Simulation summary

| crystal | space group | system | method | result |
|---|---|---|---|---|
| Sc8GeAs3Te4 | R-3m | - | r²SCAN | plasma frequency 3.45 eV; rms Fermi velocity 5.08 ×10⁵ m/s; resistivity times mean free path 21.6 ×10⁻¹⁶ Ω m²; lowest plasma frequency 2.57 eV; highest plasma frequency 3.82 eV; resistivity times mean free path along best axis 17.9 ×10⁻¹⁶ Ω m² |
| tetragonal Ca₂HfIr₄Ge₃ | P4̄m2 | - | r²SCAN | resistivity times mean free path along worst axis 54.2 ×10⁻¹⁶ Ω m² |
| monoclinic FrCu₂Cl₆ | C2/m | - | r²SCAN+rVV10 | nearest neighbours (Cu–Cl) 2.18 Å; nearest neighbours (Fr–Cl) 3.55 Å |
| W₀.₃₅₉Mo₀.₆₄₁S₂ | R3m | chemically disordered alloy | r²SCAN+rVV10 | mean nearest neighbour distances (Mo–S) 2.41 Å; mean nearest neighbour distances (W–S) 2.40 Å |
| monoclinic La₈Ag₂Al | C2/m | - | r²SCAN | interband ε2 (0.5 eV) 92; interband ε2 (0.75 eV) 68; interband ε2 (1 eV) 49; interband ε2 (1.25 eV) 40; interband ε2 (1.5 eV) 31; interband ε2 (2 eV) 21 |
| monoclinic Zr₂TiNi₃PdAs₄ | Pm | - | r²SCAN | electrons per atom (filled shells, Zr 4d) 3.1; band centre from the Fermi level (filled shells, Zr 4d) -3.07 eV; electrons per atom (filled shells, Ti 3d) 3.0; band centre from the Fermi level (filled shells, Ti 3d) -2.31 eV; electrons per atom (filled shells, Ni 3d) 8.9; band centre from the Fermi level (filled shells, Ni 3d) -2.25 eV |
| tetragonal Rb₃VOF₅ | I4mm | - | r²SCAN+U | Curie Weiss temperature -0.28 K |
| tetragonal CaZnGa₃ | I4mm | - | r²SCAN | electrons per atom (filled shells, Zn 3d) 9.9; band centre from the Fermi level (filled shells, Zn 3d) -7.82 eV; electrons per atom (filled shells, Ga 4s) 1.2; band centre from the Fermi level (filled shells, Ga 4s) -6.49 eV; electrons per atom (filled shells, Ga 4p) 2.6; band centre from the Fermi level (filled shells, Ga 4p) -3.41 eV |